DFT results

With PET-OMat-S (machine-learned potential), we obtain for Ge substituting for In (site 1 of 3) in ScIn3GaN5 (Imm2) (1 in 15) a substitution energy of -0.72 eV.
With BEEF-vdW, we obtain for As substituting for Te (next to 3 Ti) in TiPtTe4 (P-3m1) (1 in 16) a substitution energy of 0.50 eV.
Calculations on a boron atom occupying a silicon lattice site (site 3 of 4) in ordered Si0.5Ge0.5 (R3, no. 146) (on 1 of 24 sublattice sites) with DFT (LDA) (remark: doubtful: it includes the strain energy of another functional's geometry) yield a substitution energy of 0.64 eV.
With PET-OMAD-S (machine-learned potential), we obtain for a cadmium atom occupying a gallium lattice site (10-fold site) in ScPdGa4 (P21/m, no. 11) (on 1 of 16 sublattice sites) a substitution energy of 0.42 eV.
With DFT-PBEsol, we obtain for an arsenic atom occupying an antimony lattice site in Nb5Ge2Sb (Fmmm, no. 69) (on 1 of 4 sublattice sites) a substitution energy of -0.76 eV.
With rVV10, we obtain for a silicon atom occupying a carbon lattice site in SnC2O4 (stannous oxalate) (C2/c, no. 15) (on 1 of 12 sublattice sites) a substitution energy of -1.45 eV.
Calculations on Br substituting for Te (site 2 of 4) in AuGa5Te8 (C2) (1 in 16) with r2SCAN+SOC (remark: doubtful: it includes the strain energy of another functional's geometry) yield a substitution energy of -0.06 eV.
Calculations on an antimony atom occupying a phosphorus lattice site (site 2 of 2) in CaP2N4 (Cc, no. 9) (on 1 of 8 sublattice sites) with N12 (remark: doubtful: it includes the strain energy of another functional's geometry) yield a substitution energy of 4.12 eV.
Calculations on a manganese atom occupying an iridium lattice site in Ca2IrRh3 (R-3m, no. 166) (on 1 of 4 sublattice sites) with PET-OMat-S (machine-learned potential) yield a substitution energy of 0.27 eV.
With MACE-MPA-0 (machine-learned potential), we obtain for a bismuth atom occupying a germanium lattice site in BaZrGeO5 (C2/c, no. 15) (on 1 of 4 sublattice sites) a substitution energy of 3.05 eV.
With DFT-HSE06, we obtain for a hafnium atom occupying a tantalum lattice site (site 3 of 3) in Ta5Mo4 (P-3m1, no. 164) (on 1 of 20 sublattice sites) (remark: doubtful: it includes the strain energy of another functional's geometry) a substitution energy of 0.75 eV.
Calculations on a zinc atom occupying a gallium lattice site in Hf2GaC (P63/mmc, no. 194) (on 1 of 8 sublattice sites) with DFT-HSE06 yield a substitution energy of 0.99 eV.